Simulation summary

* Ir₅RhMo₂ (space group Amm2, orthorhombic), 193Ir Mössbauer spectroscopy: DFT-r2SCAN mean IS (vs. metallic Ir) 0.61 mm/s
* Ir₄RhNi (space group P4/mmm, tetragonal), 193Ir Mössbauer spectroscopy: DFT-r2SCAN mean IS (vs. metallic Ir) 0.33 mm/s
* Ir₁₂Sr₂Si₇ (space group P6̄, hexagonal), 193Ir Mössbauer spectroscopy: DFT-r2SCAN mean IS (vs. metallic Ir) -0.47 mm/s